Calculations on Ge in dilute solid solution in CoB (cobalt monoboride) (Pnma, No. 62) with r²SCAN yield an E_sol(Ge_Co) of 3.54 eV, an enthalpy of solution of Ge substituting for Co at the solubility limit of 3.56 eV and a relaxation volume of Ge on the Co site of 5.4 Å³.